Simulation summary

formula	symmetry	theory	net magnetic moment [μB/formula unit]
EuNi2P4	Fddd	DFT-r2SCAN	0.00
wurtzite-derived orthorhombic zinc tin nitride	Pna2₁	DFT-HSE06	0.00
Ba1 Nb6 O16	Amm2	DFT-r2SCAN	0.00
Ge1 Mn1 S3	P2₁	r2SCAN+rVV10	0.00